DFT results

r2SCAN meta-GGA run on Mn2ZrWO8 (Cmmm, no. 65) finished: TN = 85 K, molecular-field ordering temperature = 229 K, Curie–Weiss temperature = -274 K, magnon bandwidth W = 32 meV, spin-wave velocity along the slowest direction = 7.2 km/s
r²SCAN with HSE06 band edges run on Mg3V2O8 (R-3m, no. 166), interstitial O finished: (0/−1) thermodynamic transition level above the valence band edge = 3.58 eV, (−1/−2) thermodynamic transition level above the valence band edge = 3.86 eV, (−1/−2) thermodynamic transition level below the conduction band edge = 1.11 eV